Calculated properties

4H-carborundum in P63mc
functional: DFT (LDA)
volume of the conventional unit cell: 80.60 Å³
number of atoms in the cell: 8
volume per atom: 10.07 Å³

Pb2ZrRuO6 in I4mm
functional: SevenNet-l3i5 (machine-learned potential)
unit-cell volume: 273.9 Å³
number of formula units Z: 2
volume per atom: 13.69 Å³

Hf2VTiO8 in C222
functional: DFT (r2SCAN)
conventional cell volume (Z = 2): 299.6 Å³
volume per atom: 12.48 Å³

HfAgGa2 in P4/mmm
functional: DFT (LDA)
volume of the conventional unit cell (Z = 1): 65.17 Å³

trigonal HfMo3V2N6 in P3m1
functional: PET-OMat-S (machine-learned potential)
unit cell volume (Z = 1): 119.1 Å³

orthorhombic Mg2ZnSeS2 in Cmc21
functional: r2SCAN+rVV10
unit cell volume: 540.7 Å³
number of atoms in the cell: 24

GeSc2Se2Te2 in R-3m
functional: SevenNet-l3i5 (machine-learned potential)
unit cell volume (hexagonal axes, 21 atoms): 625.5 Å³

rhombohedral GaAlAs2 in R-3m
functional: GFN1-xTB (tight binding)
unit cell volume (hexagonal axes, 12 atoms): 216.8 Å³
volume per atom: 18.07 Å³